Computed values

Task: estimate the PET-OMAD-S (machine-learned potential) result for La2Lu3ZrGa4 in C222.
Answer: conventional cell volume 497.7 Å³ and number of formula units Z 2

Task: estimate the PET-OMat-S (machine-learned potential) result for AgIn2Sn in P4mm.
Answer: conventional cell volume 98.76 Å³ and number of formula units Z 1

Q: What does DFT (r2SCAN) give for Gd₄Fe₃O₁₂ in No. 2?
A: The conventional cell volume is 225.7 Å³, the number of formula units Z is 1 and the volume per atom is 11.88 Å³.

Q: What does r²SCAN+rVV10 give for LaSc2NbS6 in P21/m?
A: The conventional cell volume (20 atoms) is 405.8 Å³.